Calculated properties

Formula; Symmetry; Case; Theory; Phonon-limited resistivity along the most conductive direction at room temperature [μΩ cm]; Electrical resistivity anisotropy ratio (max/min); Phonon contribution to the resistivity at 77 K from Ziman's formula with the r2SCAN functional and any spin-orbit coupling (SOC) correction [μΩ cm]; (1/ρ)(dρ/dT) of the phonon-limited resistivity at room temperature in r2SCAN with any SOC correction [% per K]; r2SCAN Drude scattering time τ of electrons at room temperature, including any SOC correction [fs]; Drude plasma frequency from r2SCAN, SOC-corrected where applicable [eV]
orthorhombic YZrNi2; Amm2, No. 38; spin-orbit: if heavy; r2SCAN; 33.56; 1.53; 7.28; 0.350; 7.8; 4.06